crystal; symmetry; system; method; result; experiment
SrPd3Ga2; P6/mmm, #191; -; r2SCAN; E_f -0.8 eV atom⁻¹; -
Li4PdZrO6; C2, #5; -; r2SCAN; "closest Li–O contact distance 2.01 Å; closest Pd–O contact distance 2.02 Å; closest Zr–O contact distance 2.10 Å"; -
Hf2ZrC2N; P3m1, #156; (11-20) surface, t_film = 9.8 Å; HSE06; average DOS within approximately ±0.2 eV of the Fermi level 0.224 states/eV per atom; -
Ca7H12At2; P-6, #174; -; r2SCAN; "in-plane (ab) hole effective mass 2.4 m_0; hole effective mass along c 1.0 m_0"; -
PrAsSe; P4/nmm; -; r2SCAN; selenium 4p band centre (filled states only, Fermi level at zero) -2.04 eV; -
Rb2Ni(SO4)2·6H2O; P2_1/c, #14; -; r2SCAN+U shifted to the HSE06 gap; "refractive index at 589 nm for light polarized almost perpendicular to the bc plane 1.51; index of refraction along b at a wavelength of 589 nm 1.52; n at 589 nm along the indicatrix axis 4° from the crystallographic c axis 1.52"; refractive index = 1.4895 (Tutton's salt, at 589 nm, least principal value)
BaZn2F7; P21/c; -; r2SCAN; "orbital-resolved DOS at EF for Ba 5d (eV⁻¹ per Ba atom) 0.018; orbital-resolved DOS at EF for Zn 3d (eV⁻¹ per Zn atom) 0.66; orbital-resolved DOS at EF for F 2p (eV⁻¹ per F atom) 0.42"; -
Sr2W2N5; C2/m, #12; (010) surface, terminated by Sr2W2N5 over Sr2W2N5; r2SCAN; "outward relaxation of surface Sr atoms relative to the slab center 0.00 Å; outward relaxation of surface W atoms relative to the slab center -0.19 Å"; -